IrAg2CuAl4 (P3m1)
functional: DFT (PBEsol)
cell volume V: 124.2 Å³
number of atoms in the cell: 8

Mn3O8Re (P-3m1, #164)
functional: r2SCAN meta-GGA
cell volume V: 124.0 Å³
number of atoms in the cell: 12
volume per atom: 10.33 Å³

Sn3O2I2 (Pnma)
functional: r²SCAN+rVV10
cell volume V: 752.6 Å³
number of formula units Z: 4

Ge12PbSn3 (P3m1, #156)
functional: PET-OMat-S (machine-learned potential)
cell volume V: 439.3 Å³
number of atoms in the cell: 16

KTaO3 (potassium tantalate) (Pm-3m, #221)
functional: PET-OMat-S (machine-learned potential)
cell volume V: 65.29 Å³
number of formula units Z: 1

Mg2PdTi2 (I4/mmm, #139)
functional: HSE06 hybrid DFT
cell volume V: 180.1 Å³
number of atoms in the cell: 10
volume per atom: 18.01 Å³

CGd3Sn (Pm-3m, #221)
functional: r2SCAN meta-GGA
cell volume V (Z = 1): 121.0 Å³
volume per atom: 24.20 Å³

Nb3Rh (Cmcm, #63)
functional: HSE06 hybrid DFT
cell volume V: 264.6 Å³
number of atoms in the cell: 16

SrAlGeH (P3m1)
functional: DFT-LDA
cell volume V: 72.85 Å³
number of atoms in the cell: 4

GeSi6 (R3m, #160)
functional: Tersoff (force field)
cell volume V (hexagonal axes, 42 atoms): 855.9 Å³

Hf3PdTa4 (P4/mmm, #123)
functional: r2SCAN meta-GGA
cell volume V (8 atoms): 151.4 Å³

CdTe (cadmium telluride) (P42/mnm, #136)
functional: DFT (PBEsol)
cell volume V: 288.9 Å³
number of atoms in the cell: 8